wurtzite manganese(II) oxide by r²SCAN+U -> electron mass in the lightest direction 0.36 mₑ, electron mass in the heaviest direction 0.36 mₑ, density-of-states mass of the electrons 0.35 mₑ, electrons' distance to the next band at their edge 3.07 eV, electrons' least distance to the next band, among the states near their edge 2.97 eV, hole mass in the lightest direction 1.76 mₑ